Calculated properties

Calculations on tetragonal Mn2LaGe2C (P4/mmm) with DFT-PBE (remark: another spin order may be lower) yield a total spin moment per formula unit of 1.23 μB.

With DFT-PBE, we obtain for cadmium chromium selenide spinel a total spin moment per formula unit of 6.00 μB.

With DFT-r2SCAN, we obtain for tetragonal MnCeSbO (P4/nmm) a total spin moment per formula unit of 0.00 μB.

With r2SCAN+rVV10, we obtain for monoclinic Ga2Sb2C4N2H16Se7 (C2/c) a total spin moment per formula unit of 0.00 μB.

Calculations on Zr3Nb3C (Fd-3m) with DFT-r2SCAN yield a total spin moment per formula unit of 0.00 μB.

Calculations on monoclinic PdPS (palladium phosphide sulfide) (C2/c) with DFT-PBE yield a total spin moment per formula unit of 0.00 μB.

With PBE+D3, we obtain for tetragonal CoSc2 (I4/mcm) a total spin moment per formula unit of 0.00 μB.

Calculations on CaRu2Se5 (Pc) with DFT-r2SCAN yield a total spin moment per formula unit of 0.00 μB.

Calculations on rhombohedral FeCa3LiO6 (R-3c) with r2SCAN+U yield a total spin moment per formula unit of 0.00 μB.

With DFT-r2SCAN, we obtain for tetragonal ZrFeLi2F8 (I-4) (remark: another spin order may be lower) a total spin moment per formula unit of 4.00 μB.

With r2SCAN+rVV10, we obtain for trigonal MnMg2N2 (P-3m1) (remark: the magnetic order is undecided) a total spin moment per formula unit of 0.00 μB.

With DFT-r2SCAN, we obtain for orthorhombic Ru2LaLiO6 (Imm2) (remark: another spin order may be lower) a total spin moment per formula unit of 4.0 μB.

With DFT-r2SCAN, we obtain for tetragonal Sc3Sb2Te (I4/mmm) a total spin moment per formula unit of 0.00 μB.

Calculations on monoclinic Sr(IO3)2 (strontium iodate) (P21) with r2SCAN+rVV10 yield a total spin moment per formula unit of 0.00 μB.

Calculations on monoclinic Pd2Pt3Fe4 (C2/m) with vdW-DF-cx yield a total spin moment per formula unit of 13.70 μB.

Calculations on tetragonal AgBa8 (I4/mmm) with DFT-r2SCAN yield a total spin moment per formula unit of 0.00 μB.

Calculations on tetragonal Au5Pt4P (P-42m) with DFT-r2SCAN yield a total spin moment per formula unit of 0.00 μB.

With DFT-r2SCAN, we obtain for Sc7Co2Te2 (Imm2) a total spin moment per formula unit of 0.00 μB.

Calculations on CoAg3Al3 (R3m) with DFT-r2SCAN (remark: another spin order may be lower) yield a total spin moment per formula unit of 1.64 μB.

With DFT-r2SCAN, we obtain for orthorhombic PbF2 (lead(II) fluoride) (Amm2) a total spin moment per formula unit of 0.00 μB.

With DFT-r2SCAN, we obtain for Al2VO5 (Cmcm) a total spin moment per formula unit of 0.00 μB.

Calculations on ZnInGaTe4 (I-4) with r2SCANh yield a total spin moment per formula unit of 0.00 μB.

With DFT-r2SCAN, we obtain for Cu2ZnO2 (Ibam) a total spin moment per formula unit of 0.00 μB.

Calculations on orthorhombic IrBaAs2 (Cmcm) with r2SCAN+rVV10 yield a total spin moment per formula unit of 0.00 μB.